DFT-r2SCAN gives intermetallic Ca3Ga2Al3 (P63/mmc) a volume of the unit cell of 361.8 Å³, a number of atoms in the cell of 16 and a volume per atom of 22.61 Å³.
DFT-PBEsol gives magnesium copper oxide (MgCu3O4) (Cmmm) (remark: doubtful) a volume of the unit cell (16 atoms) of 152.0 Å³ and a volume per atom of 9.498 Å³.